We ran DFT (r2SCAN) on MgTiGe3O9 (space group #148) and found that its net moment per formula unit is 0.00 μB.
When RuSc$_2$Ge$_2$ (space group C2/m, no. 12) is calculated with DFT (r2SCAN), the net moment per formula unit is 0.00 μB.
When RbPN2 (space group R-3m) is calculated with DFT (PBE), the net moment per formula unit is 0.00 μB.
When Be$_2$B$_2$O$_5$ (space group Ima2, no. 46) is calculated with DFT (r2SCAN), the net moment per formula unit is 0.00 μB.
We ran DFT (r2SCAN) on Fe$_7$Mn (space group Im$\bar{3}$m, no. 229) and found that its net moment per formula unit is 22.15 μB.
When InHoTe$_2$ (space group R$\bar{3}$m, no. 166) is calculated with r2SCAN+rVV10 (remark: 4f moments left out), the net moment per formula unit is 0.00 μB.
When UIr2Zn20 (space group Fd-3m) is calculated with DFT (r2SCAN), the net moment per formula unit is 2.53 μB.
When ZnPt$_6$Pd$_5$ (space group Immm, no. 71) is calculated with DFT (r2SCAN), the net moment per formula unit is 0.00 μB.